Calculated properties

Q: What does rev-vdW-DF2 give for CsCl-type SiRu?
A: The unit-cell volume is 25.13 Å³ and the number of formula units Z is 1.

Task: estimate the HSE06+D3 result for Al1 As2 K1 Li1 Rb1 [C2/m].
Answer: unit-cell volume 572.9 Å³ and number of formula units Z 4

Task: estimate the r²SCANh result for Ag8Cd4Si4SeS15 [Cm].
Answer: unit-cell volume 1436 Å³ and number of formula units Z 2

Task: estimate the r2SCAN meta-GGA result for Ag1 Ge2 Zr1 [P4/nmm].
Answer: unit-cell volume 144.5 Å³ and number of atoms in the cell 8

Q: What does WC give for Hf1 O4 W1 [Pmmm]?
A: The unit-cell volume is 142.2 Å³, the number of atoms in the cell is 12 and the volume per atom is 11.85 Å³.

Q: What does MACE-MPA-0 (machine-learned potential) give for Ag1 Cu1 In2 [P3m1]?
A: The unit-cell volume is 81.77 Å³, the number of atoms in the cell is 4 and the volume per atom is 20.44 Å³.

Task: estimate the DFT (PBEsol) result for Ba1 Mg2 P2 [I4/mmm].
Answer: unit-cell volume 232.8 Å³ and number of formula units Z 2

Task: estimate the r2SCAN meta-GGA result for Au2 Ba1 Mg1 Zn1 [F222].
Answer: unit-cell volume (20 atoms) 477.8 Å³